Calculated properties

We ran r2SCAN+SOC on Y2SnC [No. 194] and found that its volume of the unit cell is 180.0 Å³ and its number of atoms in the cell is 8. We ran HSE on Sc3Au2Zn3 [No. 189] and found that its volume of the unit cell is 153.9 Å³, its number of atoms in the cell is 8 and its volume per atom is 19.24 Å³. We ran SevenNet-l3i5 (machine-learned potential) on Be2PdO4 [No. 65] and found that its volume of the unit cell (Z = 2) is 122.9 Å³. We ran GGA-PBEsol on Ga2Zn [No. 12] and found that its volume of the unit cell (6 atoms) is 99.06 Å³. When IrPt [No. 166] is calculated with GGA-PBE, the volume of the unit cell (hexagonal axes, 6 atoms) is 90.23 Å³. When L12 Ni3Si is calculated with vdW-DF-cx, the volume of the unit cell (Z = 1) is 41.84 Å³. When HfRuNiAl [No. 216] is calculated with vdW-DF3-opt2, the volume of the unit cell is 232.4 Å³ and the number of formula units Z is 4. We ran GGA-PBEsol on CuHg(SeO3)2 [No. 14] and found that its volume of the unit cell (Z = 4) is 587.6 Å³. We ran r2SCAN+rVV10 on CaTlSeBr [No. 160] and found that its volume of the unit cell (hexagonal axes, Z = 3) is 372.0 Å³. When W2S3Se [No. 8] is calculated with GFN1-xTB (tight binding) (remark: doubtful: it relaxed to a cell whose proportions differ from the given one's by over 8%), the volume of the unit cell (12 atoms) is 207.9 Å³. We ran r2SCAN+U+rVV10 on CrVBr4 [No. 15] and found that its volume of the unit cell is 624.7 Å³, its number of atoms in the cell is 24 and its volume per atom is 26.03 Å³. When Cu is calculated with vdW-DF, the volume of the unit cell is 50.06 Å³, the number of atoms in the cell is 4 and the volume per atom is 12.52 Å³. We ran r2SCAN+U+rVV10 on NiMn5O12 [C2/m] and found that its volume of the unit cell is 371.2 Å³, its number of atoms in the cell is 36 and its volume per atom is 10.31 Å³. When GaAl2BBi4 [No. 156] is calculated with PET-OMat-S (machine-learned potential), the volume of the unit cell is 244.1 Å³ and the number of formula units Z is 1. When CuN2I [No. 51] is calculated with r²SCAN, the volume of the unit cell (Z = 2) is 188.1 Å³. We ran r2SCAN+rVV10 on Cs2AlBS4 [Fddd] and found that its volume of the unit cell is 1786 Å³ and its number of atoms in the cell is 64. We ran r²SCAN on SnGeO4 [No. 65] and found that its volume of the unit cell is 128.0 Å³, its number of atoms in the cell is 12 and its volume per atom is 10.67 Å³. We ran r2SCANh on Cs6AlSb3 [No. 194] and found that its volume of the unit cell (Z = 2) is 915.6 Å³. We ran r²SCAN on perovskite ScRhO3 and found that its volume of the unit cell (20 atoms) is 207.4 Å³ and its volume per atom is 10.37 Å³. When AgZnPS4 [No. 82] is calculated with r2SCAN+rVV10, the volume of the unit cell is 304.2 Å³ and the number of formula units Z is 2. When Cs2Pd3S4 [Fmmm] is calculated with r²SCAN, the volume of the unit cell is 973.1 Å³ and the number of formula units Z is 4. When Sr2VWO6 [No. 12] is calculated with r2SCAN+U, the volume of the unit cell is 246.4 Å³ and the number of atoms in the cell is 20. We ran r²SCAN on NaSO2Br [No. 11] (remark: doubtful: it relaxed to a cell whose proportions differ from the given one's by over 8%) and found that its volume of the unit cell (Z = 2) is 212.1 Å³. We ran SG4 on Ti4ZrV3C4 [No. 160] and found that its volume of the unit cell (hexagonal axes) is 452.1 Å³, its number of atoms in the cell is 36 and its volume per atom is 12.56 Å³.